{"formula": "Rh2Zn2Si", "sg": "P4/mbm", "xc": "r²SCAN", "maximum ρλ over the transport axes [×10⁻¹⁶ Ω m²]": 20.2}
{"formula": "tetragonal NbNi₂B₂", "sg": "I4/mmm", "xc": "r²SCAN", "maximum ρλ over the transport axes [×10⁻¹⁶ Ω m²]": 14.1}
{"formula": "Zr6PdP2", "sg": "P-62m", "xc": "r²SCAN", "maximum ρλ over the transport axes [×10⁻¹⁶ Ω m²]": 27.5}
{"formula": "Mg2Rh3Al5", "sg": "C2/c", "xc": "r²SCAN", "maximum ρλ over the transport axes [×10⁻¹⁶ Ω m²]": 30.5}
{"formula": "orthorhombic TiOsSi", "sg": "Ima2", "xc": "r²SCAN", "maximum ρλ over the transport axes [×10⁻¹⁶ Ω m²]": 62.1}
{"formula": "tetragonal TiFeRhPt", "sg": "I4̄m2", "xc": "r²SCAN", "maximum ρλ over the transport axes [×10⁻¹⁶ Ω m²]": 11.3, "transport spin polarisation [%]": -12}
{"formula": "trigonal La₂ScS₃", "sg": "P3̄m1", "xc": "r²SCAN", "maximum ρλ over the transport axes [×10⁻¹⁶ Ω m²]": 14.5}
{"formula": "tetragonal ordered Mg₁.₅Hg₀.₅Pt", "sg": "P4/mmm", "xc": "r²SCAN", "maximum ρλ over the transport axes [×10⁻¹⁶ Ω m²]": 12.6}
{"formula": "MgAg6Sn", "sg": "P4/mmm", "xc": "r²SCAN", "maximum ρλ over the transport axes [×10⁻¹⁶ Ω m²]": 11.3}
{"formula": "tetragonal EuGa₂Al₂", "sg": "I4/mmm", "xc": "r²SCAN", "maximum ρλ over the transport axes [×10⁻¹⁶ Ω m²]": 28.9, "transport spin polarisation [%]": -13}
{"formula": "rhombohedral Hf₃Nb₃Sn₂", "sg": "R32", "xc": "r²SCAN", "maximum ρλ over the transport axes [×10⁻¹⁶ Ω m²]": 13.4}
{"formula": "MgZrAs2", "sg": "R-3m", "xc": "r²SCAN", "maximum ρλ over the transport axes [×10⁻¹⁶ Ω m²]": 50.5}
{"formula": "Ni3Pt", "sg": "P63/mmc", "xc": "r²SCAN", "maximum ρλ over the transport axes [×10⁻¹⁶ Ω m²]": 8.72, "transport spin polarisation [%]": 52}
{"formula": "orthorhombic CaMgGa₄", "sg": "Immm", "xc": "r²SCAN", "maximum ρλ over the transport axes [×10⁻¹⁶ Ω m²]": 23.2}
{"formula": "Ag3Au3Zn2", "sg": "Cmcm", "xc": "r²SCAN", "maximum ρλ over the transport axes [×10⁻¹⁶ Ω m²]": 13.2}
{"formula": "tetragonal La₄Sb₃Te", "sg": "I4/mmm", "xc": "r2SCAN+rVV10", "maximum ρλ over the transport axes [×10⁻¹⁶ Ω m²]": 39.0}
{"formula": "tetragonal La₂AgZn₄Si₃", "sg": "P4̄m2", "xc": "r²SCAN", "maximum ρλ over the transport axes [×10⁻¹⁶ Ω m²]": 85.7}
{"formula": "Mg16Al12Si", "sg": "Cm", "xc": "r²SCAN", "maximum ρλ over the transport axes [×10⁻¹⁶ Ω m²]": 23.4}
{"formula": "tetragonal Ta₃VMn₄", "sg": "P4/mmm", "xc": "r²SCAN", "maximum ρλ over the transport axes [×10⁻¹⁶ Ω m²]": 31.7, "transport spin polarisation [%]": 2}
{"formula": "orthorhombic La₃CoO₇", "sg": "Cmcm", "xc": "r2SCAN+U", "maximum ρλ over the transport axes [×10⁻¹⁶ Ω m²]": 189, "transport spin polarisation [%]": 36}
{"formula": "Mg4ZrAg", "sg": "P4/mmm", "xc": "r²SCAN", "maximum ρλ over the transport axes [×10⁻¹⁶ Ω m²]": 39.5}
{"formula": "Ca2Ni16Ga", "sg": "R3m", "xc": "r²SCAN", "maximum ρλ over the transport axes [×10⁻¹⁶ Ω m²]": 18.4, "transport spin polarisation [%]": 67}
{"formula": "Sr2AuZn4Sn3", "sg": "P-4m2", "xc": "r²SCAN", "maximum ρλ over the transport axes [×10⁻¹⁶ Ω m²]": 52.1}
{"formula": "Ca5Ag4", "sg": "C2/m", "xc": "r²SCAN", "maximum ρλ over the transport axes [×10⁻¹⁶ Ω m²]": 22.3}
{"formula": "AgTaTe4", "sg": "P-1", "xc": "r2SCAN+rVV10", "maximum ρλ over the transport axes [×10⁻¹⁶ Ω m²]": 141}
{"formula": "rhombohedral Ba₂PdIr₃O₁₂", "sg": "R3̄m", "xc": "r²SCAN", "maximum ρλ over the transport axes [×10⁻¹⁶ Ω m²]": 70.0, "transport spin polarisation [%]": 8}
{"formula": "monoclinic Cu₃GeBr₂F₆", "sg": "C2/m", "xc": "r2SCAN+U", "maximum ρλ over the transport axes [×10⁻¹⁶ Ω m²]": 232, "transport spin polarisation [%]": -100}
{"formula": "V6Ge2P", "sg": "P-62m", "xc": "r²SCAN", "maximum ρλ over the transport axes [×10⁻¹⁶ Ω m²]": 38.6, "transport spin polarisation [%]": 49}
{"formula": "La3Ir2Ga3", "sg": "C2/m", "xc": "r²SCAN", "maximum ρλ over the transport axes [×10⁻¹⁶ Ω m²]": 31.3}
{"formula": "monoclinic RbNi(CO₃)₂", "sg": "C2/c", "xc": "r2SCAN+U", "maximum ρλ over the transport axes [×10⁻¹⁶ Ω m²]": 207}
{"formula": "rhombohedral V₃N₂", "sg": "R3̄c", "xc": "r²SCAN", "maximum ρλ over the transport axes [×10⁻¹⁶ Ω m²]": 11.5}
{"formula": "La2GaAs", "sg": "Cmcm", "xc": "r2SCAN+rVV10", "maximum ρλ over the transport axes [×10⁻¹⁶ Ω m²]": 304}